First-principles data

[PBEsol] bcc Ba: volumetric mass density = 3.942 g/cm^3, average distance from each atom to its closest neighbor = 4.220 Å, unit-cell edge length a = 4.873 Å, mean bond length between the Ba site and its 8 nearest neighbours = 4.220 Å; vs measured: density 3.59 g/cm³, a = 5.025 Å (cI2)
[r²SCAN] LiCa2Ag2 (Immm): line resistivity at 8 nm linewidth and 300 K (square cross-section, r2SCAN) = 19.6 micro-ohm cm
[PBEsol] HfZrCO (P3m1): lowest optical phonon frequency at Γ (imaginary shown as negative) = 158.3 cm-1, ab-plane electron-phonon resistivity at 300 K = 55.81 micro-ohm cm, phonon-induced electrical resistivity in the c direction at 300 K = 29.50 micro-ohm cm, electron-phonon coupling parameter = 0.450, electronic mean free path at T = 300 K = 6.141 nm
[r²SCAN] KRh6Ge4 (P-6m2, No. 187): volumetric mass density = 9.13 g/cm^3, atomisation energy per atom = 4.93 eV per atom, DOS at E_F = 0.47 per eV per atom